DFT results

Task: estimate the r2SCAN result for Y2OsB6 in Pbam.
Answer: mean Bader charge (Y) 1.75 e, mean Bader charge (Os) -0.16 e and mean Bader charge (B) -0.55 e

Task: estimate the PBEsol result for Sn substituting for Mg (next to 2 Cu, 2 La and 8 Mg) in Mg4LaCu in P-62m (1 in 24).
Answer: density of states within about 0.4 eV of the Fermi level 0.586 states/eV per atom

Task: estimate the r2SCAN+U+rVV10 shifted to the HSE06 gap result for RbFeRuCl6 in C2.
Answer: theoretical onset above band gap 0.14 eV, onset of direct absorption at 10 per μm 3.26 eV, direct absorption at 589 nm 0.00 per μm and efficiency of an ideal solar cell 0.5 μm thick by direct absorption 12.0 %

Task: estimate the r2SCAN result for ZnMn3N2 in #194.
Answer: mean Bader basin volume (Zn) 16.4 Å³, mean Bader basin volume (Mn) 9.8 Å³ and mean Bader basin volume (N) 10.2 Å³